First-principles data

Formula & Symmetry & Functional & Unit cell volume (Z = 1) [Å³] \\
\hline
tungsten trisulfide (WS$_3$) & #221 & DFT (PBEsol) & 99.78 \\